Formula & Space group & Theory & Remark & Result \\
\hline
Co9H7 & P-31m & r²SCAN & - & conventional cell volume 115.4 Å³; number of formula units Z 1 \\
KScTe2 & R-3m & HSE06 & - & conventional cell volume (hexagonal axes, Z = 3) 390.4 Å³; volume per atom 32.53 Å³ \\
CaTi2O4 & Cmcm & SevenNet-l3i5 (machine-learned potential) & - & conventional cell volume 306.6 Å³; number of atoms in the cell 28 \\
Th2Mn2C3 & C2/m & r²SCAN & - & conventional cell volume (14 atoms) 208.2 Å³; volume per atom 14.87 Å³ \\
Hf8TiFe11 & I4/m & GGA-PBE & - & conventional cell volume 590.8 Å³; number of formula units Z 2; volume per atom 14.77 Å³ \\
trirutile ZnSb2O6 & - & r²SCAN & - & conventional cell volume (Z = 2) 203.8 Å³ \\
GeSiO4 & P2_1/c & MACE-MPA-0 (machine-learned potential) & - & conventional cell volume 106.4 Å³; number of formula units Z 2 \\
KAg(CO3)F & Pmc2_1 & GGA-PBEsol & - & conventional cell volume 203.7 Å³; number of atoms in the cell 14; volume per atom 14.55 Å³ \\
ZrTi3S8 & P1 & GFN1-xTB (tight binding) & - & conventional cell volume (12 atoms) 215.8 Å³; volume per atom 17.98 Å³ \\
Ag2Ga2GeO6 & C2/m & LDA & - & conventional cell volume (22 atoms) 271.6 Å³ \\
NiPS3 & C2/m & r²SCAN+D4 & - & conventional cell volume 371.4 Å³; number of atoms in the cell 20 \\
SrRh & Pm-3m & GGA-PBE & - & conventional cell volume (2 atoms) 47.16 Å³; volume per atom 23.58 Å³ \\
Sc2SeTe2 & R-3m & optB86b-vdW & - & conventional cell volume (hexagonal axes, Z = 3) 403.3 Å³ \\
Rb2PdH6 & Fm-3m & r²SCAN & - & conventional cell volume (Z = 4) 619.8 Å³ \\
Re3Si4 & I4/mmm & r²SCAN & - & conventional cell volume 181.9 Å³; number of atoms in the cell 14; volume per atom 12.99 Å³ \\
Hf4PbGeAs6 & I-42m & rMS-RPBEl & - & conventional cell volume (24 atoms) 470.4 Å³ \\
ZrMo2O8 & P-3m1 & optB88-vdW & doubtful: it relaxed to a cell whose proportions differ from the given one's by over 8% & conventional cell volume 163.1 Å³; number of formula units Z 1; volume per atom 14.83 Å³ \\
D022 Pd3In & - & GGA-PBEsol & - & conventional cell volume (8 atoms) 125.2 Å³ \\
CrHf3N5 & Cm & r²SCAN & - & conventional cell volume 619.9 Å³; number of formula units Z 6; volume per atom 11.48 Å³ \\
HfZr2Ti & P-6m2 & r²SCAN & - & conventional cell volume 86.88 Å³; number of formula units Z 1 \\
CGe2Si5 & I-42m & r²SCAN50 & - & conventional cell volume 275.8 Å³; number of atoms in the cell 16; volume per atom 17.24 Å³ \\
In2Ga2PSbN2 & Pm & r²SCAN & - & conventional cell volume (8 atoms) 154.1 Å³ \\
In3GaAs4 & R3m & PET-OMat-S (machine-learned potential) & - & conventional cell volume (hexagonal axes) 677.4 Å³; number of formula units Z 3 \\
MnNi5Ga4 & P4/mmm & SOGGA & - & conventional cell volume (Z = 1) 117.4 Å³; volume per atom 11.74 Å³ \\